First-principles data

Crystal  Space group  Theory  Remark  Result
Sr3Al2VO9  P-3m1  r2SCAN  -  volume per atom 11.0 Å^3/atom
GdCuO2  R-3m  r2SCAN  -  formation energy -2.50 eV per atom
rhombohedral PtAl4  #166  EAM (force field)  doubtful: it relaxed to a cell whose proportions differ from the given one's by over 8%  lowest optical phonon frequency at Γ (imaginary shown as negative) 62.91 cm⁻¹
hexagonal Y4MnOS6  #186  HSE06  -  calculated band gap 3.13 eV